Calculated properties

Ba3SrMg4 in P4/mmm by DFT-r2SCAN (remark: metallic, and in good metals electrons carry most of the heat) => ratio of bulk modulus to shear modulus 1.53, speed of longitudinal sound waves 3.27 km/s, shear-wave speed c_s 1.93 km/s, average elastic wave velocity v_m 2.14 km/s, Debye temperature 185 K, minimal lattice thermal conductivity (k_min) 0.34 W/(m K)
V2WPt8 in C2/m by DFT-r2SCAN (remark: metallic, and in good metals electrons carry most of the heat) => ratio of bulk modulus to shear modulus 2.33, speed of longitudinal sound waves 4.69 km/s, shear-wave speed c_s 2.45 km/s, average elastic wave velocity v_m 2.74 km/s, Debye temperature 331 K, minimal lattice thermal conductivity (k_min) 0.88 W/(m K)
RbMnZrF7 in Cmcm by r²SCAN+U => ratio of bulk modulus to shear modulus 2.33, speed of longitudinal sound waves 5.14 km/s, shear-wave speed c_s 2.69 km/s, average elastic wave velocity v_m 3.00 km/s, Debye temperature 361 K, minimal lattice thermal conductivity (k_min) 0.95 W/(m K)
Sr2Cu5F14 in C2/c by DFT-r2SCAN => ratio of bulk modulus to shear modulus 5.50, speed of longitudinal sound waves 4.17 km/s, shear-wave speed c_s 1.59 km/s, average elastic wave velocity v_m 1.81 km/s, Debye temperature 233 K, minimal lattice thermal conductivity (k_min) 0.77 W/(m K)
Mg15Si in P-6m2 by DFT-r2SCAN (remark: metallic, and in good metals electrons carry most of the heat) => ratio of bulk modulus to shear modulus 2.31, speed of longitudinal sound waves 5.96 km/s, shear-wave speed c_s 3.12 km/s, average elastic wave velocity v_m 3.49 km/s, Debye temperature 372 K, minimal lattice thermal conductivity (k_min) 0.87 W/(m K)
Mg3Rh3In2 in Pmmm by DFT-r2SCAN (remark: metallic, and in good metals electrons carry most of the heat) => ratio of bulk modulus to shear modulus 2.18, speed of longitudinal sound waves 4.85 km/s, shear-wave speed c_s 2.59 km/s, average elastic wave velocity v_m 2.89 km/s, Debye temperature 337 K, minimal lattice thermal conductivity (k_min) 0.85 W/(m K)
zinc(II) oxide (ZnO) in R3m by DFT-r2SCAN => ratio of bulk modulus to shear modulus 3.61, speed of longitudinal sound waves 5.99 km/s, shear-wave speed c_s 2.70 km/s, average elastic wave velocity v_m 3.04 km/s, Debye temperature 397 K, minimal lattice thermal conductivity (k_min) 1.2 W/(m K); vs experiment: ZnO (P63mc): longitudinal speed of sound = 6.33 km/s, transverse speed of sound = 2868 m/s (ceramic, conventionally sintered, extrapolated to zero porosity, ultrasonic velocity); ZnO (wurtzite, P63mc): Debye temperature = 415.8 K (single crystal, 293 K, from elastic constants, ultrasonic pulse)
SmGa in Cmcm by DFT-r2SCAN (remark: metallic, and in good metals electrons carry most of the heat) => ratio of bulk modulus to shear modulus 1.69, speed of longitudinal sound waves 4.02 km/s, shear-wave speed c_s 2.31 km/s, average elastic wave velocity v_m 2.57 km/s, Debye temperature 261 K, minimal lattice thermal conductivity (k_min) 0.56 W/(m K)